DFT results

## FeCo2Pd2Pt intermetallic [No. 8]
SevenNet-l3i5 (machine-learned potential) results
cell volume V: 325.7 Å³
number of formula units Z: 4
volume per atom: 13.57 Å³